Computed values

With r2SCAN+U, we obtain for CaCr(PO4)2 (space group P-3) a magnetization of 0.17 T.
Calculations on Pd9Si2 (space group Pnma) with r2SCAN yield a mean Pd Bader volume of 15.7 Å^3 and a mean Si Bader volume of 9.4 Å^3.
With r2SCAN, we obtain for hexagonal IrGe (space group P6_3/mmc) an intraband plasma frequency of 6.88 eV, a root-mean-square Fermi velocity of 9.37 ×10⁵ m/s, a ρλ of 9.89 ×10⁻¹⁶ Ω m², a lowest plasma frequency ωp of 5.86 eV, an ωp,max of 7.34 eV and a product of resistivity and electron mean free path along the most favourable axis of 8.90 ×10⁻¹⁶ Ω m².
Calculations on monoclinic Mn4SiO4(TeO3)Cl2 (space group P2_1/m) with r2SCAN+U+rVV10 yield a max. atomic-sphere spin moment ms of 4.24 Bohr magnetons and an energy of the lowest competing magnetic order relative to the lowest altermagnetic order of -2.4 meV per magnetic atom.
With HSE06, we obtain for stannite-type Cu2ZnSiTe4 (biaxial ε∥ = +2.4%, (100) plane) a calculated minimum direct energy gap of 1.042 eV. In the lab, unstrained Cu2ZnSiTe4 (tetragonal, I-42m) shows a band gap of 1.47 eV.
With r2SCAN, we obtain for RbBaMn4As4 (space group P4/mmm) a calculated band-gap energy of 0.00 eV.
With r2SCAN with HSE06 band edges, we obtain for Co incorporated on the Zn sublattice in monoclinic Zn2WO4 (space group C2/c) a number of unpaired spins in charge state +1 of 2, a number of unpaired spins in charge state 0 of 3 and a number of unpaired spins in charge state -1 of 2.
With HSE06, we obtain for trigonal BaLa (space group P-3m1) a V/N of 50.1 Å³ per atom.
Calculations on hexagonal NbCrSi (space group P-62m) with r2SCAN yield an average spin moment per Cr atom including induced moments of 2.19 Bohr magnetons.
With r2SCAN, we obtain for orthorhombic MnTiN2 (space group Pnma) an intraband plasma frequency of 3.33 eV, a root-mean-square Fermi velocity of 4.25 ×10⁵ m/s, a ρλ of 19.6 ×10⁻¹⁶ Ω m², a lowest plasma frequency ωp of 0.63 eV, an ωp,max of 5.29 eV and a product of resistivity and electron mean free path along the most favourable axis of 8.37 ×10⁻¹⁶ Ω m².
Calculations on tetragonal La2PdAl7 (space group P-4m2) with r2SCAN yield a Fermi-level density of states of 0.32 per eV per atom.
With r2SCAN, we obtain for MoO3 (space group P63/m) (at 300 K) a cubic force at classical thermal amplitudes (% of harmonic) of 15, a percent of heat-carrying phonon scattering due to four-phonon processes of 17 and a 100 × κC/(κP + κC) of 6.
Calculations on Ge2ICl3 (space group C2/m) with r2SCAN+rVV10 yield a V/N of 30.0 Å³ per atom.
Calculations on V2IrC (space group P63/mmc) with r2SCAN yield a V 3d partial density of states at the Fermi level per eV per V atom of 0.87, an Ir 5d partial density of states at the Fermi level per eV per Ir atom of 0.54 and a C 2p partial density of states at the Fermi level per eV per C atom of 0.051.
Calculations on CuAlTeSe (space group I212121) with r2SCAN yield a conduction-band Fröhlich electron–phonon coupling constant of 0.201, an Eb (electron polaron) of 7.4 meV, an e⁻ polaron eff. mass of 0.18 m₀, a Fröhlich polaron coupling constant for holes of 0.397, a hole-polaron binding energy Eb of 15 meV and an average ħω_LO of 37 meV.
Calculations on rhombohedral La2CoSn (space group R3m) with PBEsol (remark: without LO-TO splitting) yield a highest phonon wavenumber at q = 0 (without LO–TO splitting) of 191 cm⁻¹.
With r2SCAN, we obtain for LaY2S4 (space group Cmcm) a C44 of 31.3 GPa, a C55 of 38.9 GPa and a C66 of 57.2 GPa.
Calculations on rhombohedral PAt3 (space group R-3) (biaxial ε∥ = +1.5%, (0001) plane) with PET-MAD-S 1.6+D3(BJ) (machine-learned potential) (remark: doubtful: it relaxed to a cell whose proportions differ from the given one's by over 8%) yield a strain energy of 1.296 meV atom⁻¹ and an average in-plane normal stress (+ tensile, − compressive) of 0.298 GPa.
Calculations on orthorhombic MgHgTe2 (space group Pmn2_1) (-0.75% uniaxial strain parallel to [010]) with HSE06 yield a calculated band-gap energy of 1.31 eV.
Calculations on orthorhombic Ta3W6NbNi2 (space group Immm) with r2SCAN yield a density of 16.32 g/cm3, a mean nearest-neighbor separation of 2.689 angstrom, a unit-cell parameter a of 4.430 angstrom, a unit-cell parameter b of 8.874 angstrom, a c of 9.608 angstrom and a mean distance d_avg of the 8 nearest atoms from the Ni site of 2.722 angstrom.
With r2SCAN+U, we obtain for orthorhombic CoSiO3 (space group Pbca) an E_hull of 6 meV atom⁻¹ and a density of 4.21 g/cm3. In experiments on it, the density is 4.222 g/cm³ (orthopyroxene).
Calculations on monoclinic Cu2SbF8 (space group C2/m) with r2SCAN+U yield a magnetization of 0.080 T and a spin polarisation P(EF) of -100 %.
Calculations on C14H6Br2S4 (space group P21/c) with r2SCAN+rVV10 yield an electron band mass of 4.50 m₀.
With r2SCAN, we obtain for Sr3Ga2P4 (space group C2/c) (at 600 K) a frequency at 50% cumulative lattice thermal conductivity for 100 nm grains of 47 cm⁻¹ and a frequency at 90% cumulative lattice thermal conductivity for 100 nm grains of 132 cm⁻¹.
Calculations on hexagonal La3IrGa3Si2 (space group P-62m) with r2SCAN yield a real dielectric function ε1(633 nm) of 12 and an imaginary part of the dielectric function at 633 nm of 24.
With r2SCAN, we obtain for Sr4GeP (space group P4/mmm) a m(Sr) of 0.04 Bohr magnetons.
Calculations on Ba4Pd3O9 (space group P1) with r2SCAN yield a calculated band-gap energy of 1.66 eV.
Calculations on Cs3HSe2O8 phase III with r2SCAN0 yield a calculated largest energy gap near the Fermi level of 7.451 eV and a calculated energy of the lowest unoccupied state relative to the highest occupied state of 7.451 eV.
With r2SCAN with HSE06 band edges, we obtain for P on C's site in Be2C (space group Fm-3m) a (0/+) thermodynamic transition level above the valence band edge of 1.89 eV and a (0/+) thermodynamic transition level below the conduction band edge of 0.02 eV.
With r2SCAN+U, we obtain for triclinic Cu3NiF6 (space group P-1) a C24 of 4.2 GPa, a C25 of 12.1 GPa, a C26 of 6.4 GPa, a C34 of -0.3 GPa, a C35 of 12.6 GPa and a C36 of 8.7 GPa.
Calculations on orthorhombic ZrPdAl (space group Pnma) with r2SCAN yield a Pd NQCC (absolute value) of 86.4 MHz, a maximum palladium nuclear quadrupole resonance (NQR) frequency of 25.9 MHz, an EFG Vzz (Al) of 0.82 ×10²¹ V/m², an electric field gradient asymmetry η at the aluminum nucleus of 0.27, an Al NQCC (absolute value) of 2.92 MHz and a maximum aluminum nuclear quadrupole resonance (NQR) frequency of 0.864 MHz.
Calculations on Y4In3GaSe2 (space group Pm) with r2SCAN+SOC yield a density of states N(E) averaged over approximately EF ± 0.2 eV of 0.214 states/eV per atom.